DFT results

DFT-r2SCAN run on amorphous Ni61Pt22B17 (remark: a learned potential made the glass) finished: harmonic heat capacity (500 K) = 0.294 J/(g K), harmonic heat capacity (600 K) = 0.298 J/(g K)